Simulation summary

- NaLiHfBr6 (P-31c): r2SCAN+rVV10 volume of the unit cell 505.3 Å³, number of atoms in the cell 18, volume per atom 28.07 Å³
- α-iron: r2SCAN meta-GGA cell volume 23.55 Å³, number of atoms in the cell 2
- Ca2MgBiAs (Cmc2_1, no. 36): r2SCAN meta-GGA cell volume V 557.0 Å³, number of formula units Z 4, volume per atom 27.85 Å³
- CsCl-type ThBi: r2SCAN+SOC unit cell volume 60.90 Å³, number of atoms in the cell 2
- ScAlInGaO6 (R3, no. 146): rVV10 conventional cell volume (hexagonal axes) 330.9 Å³, number of atoms in the cell 30
- Cu2GeTeS2 (Cc, no. 9): r2SCAN meta-GGA cell volume 499.9 Å³, number of atoms in the cell 24
- K2ThSnSeS3 (Pm, no. 6): r2SCAN meta-GGA unit-cell volume (Z = 1) 232.0 Å³, volume per atom 29.00 Å³
- Ca4Au4AsP3 (Imm2): vdW-DF3-opt2 cell volume (24 atoms) 503.7 Å³
- ThPb (P4/mmm): GGA-PBEsol unit cell volume (Z = 1) 57.90 Å³
- Ga2GeSe (I-42d, no. 122): r2SCAN+rVV10 volume of the conventional unit cell 375.7 Å³, number of atoms in the cell 16
- KLiSeO4 (F-43m, no. 216): MACE-MPA-0+D3(BJ) (machine-learned potential) volume of the unit cell 525.5 Å³, number of formula units Z 4
- ScAlSi2O7 (C2): GGA-PBE cell volume V 236.4 Å³, number of formula units Z 2